Computed values

Task: estimate the SCAN result for TaCo2Cu [P4/mmm].
Answer: V/N 11.9 Å³/atom

Task: estimate the hybrid DFT (HSE06) result for a vanadium-on-Zn antisite in alpha-Zn2V2O7.
Answer: (+3/+2) defect level above the top of the valence band 0.48 eV, (+3/+2) defect level below the bottom of the conduction band 3.56 eV, (+2/+1) defect level above the top of the valence band 1.86 eV, (+2/+1) defect level below the bottom of the conduction band 2.18 eV, (+1/0) defect level above the top of the valence band 3.25 eV and donor ionization energy (+1/0) 0.79 eV

Q: What does r2SCAN+rVV10 give for the orthorhombic MoO3(100)/rhombohedral Bi2Te3(0001) interface?
A: The work of separation is 0.263 J/m2, the minimum interfacial distance is 3.28 Å and the interface dipole Δ is 1.63 eV.

Q: What does r2SCAN+U give for BaTi8O16 [P-1]?
A: The E(VB) − E(VB−1) in the spin channel of the valence-band maximum is 0.04 eV.

Task: estimate the DFT (r2SCAN) result for K2CdP2O7 [C2/c].
Answer: frequency ω of the strongest infrared-active mode 1087 cm⁻¹, maximum IR mode intensity 1482 km/mol, total integrated IR intensity 6769 km/mol and frequency of the highest polar LO mode 1228 cm⁻¹

Q: What does DFT (r2SCAN) give for Sc6C [P-31m]?
A: The lattice parameter along the a axis is 5.758 Å, the lattice parameter c is 5.451 Å, the mass density is 2.989 g/cm^3 and the average nearest-neighbour interatomic distance is 2.260 Å.

Task: estimate the DFT (r2SCAN) result for Ag2InAlO4 [P-3m1].
Answer: phonon cutoff frequency 740 cm⁻¹, maximum longitudinal phonon frequency at the Gamma point 740 cm⁻¹, phonon band centre 324 cm⁻¹, Debye temperature ΘD based on the mean phonon frequency ⟨ω⟩ 622 K, widest gap in the phonon density of states 10 cm⁻¹ and zero-point energy 60.3 meV per atom

Task: estimate the DFT (r2SCAN) result for paradamite (Zn2(AsO4)(OH)).
Answer: net magnetization 0.00 Bohr magnetons per atom

Q: What does DFT (r2SCAN) give for CrFe4Ir [F-43m]?
A: The V/N is 12.6 Å³/atom.

Q: What does DFT (r2SCAN) give for the (100) surface plane of delta′-LiAl3 (outermost layer half a plane of LiAl, subsurface 2 Al)?
A: The E_surf is 1.12 J/m2.

Q: What does DFT (r2SCAN) give for Nd3Ga5O12 [Ia-3d]?
A: The V/N is 12.3 Å³/atom.

Q: What does DFT (r2SCAN) give for t-LaVO4?
A: The avg. on-site spring constant k of La is 191 N/m, the avg. on-site spring constant k of V is 804 N/m and the avg. on-site spring constant k of O is 225 N/m.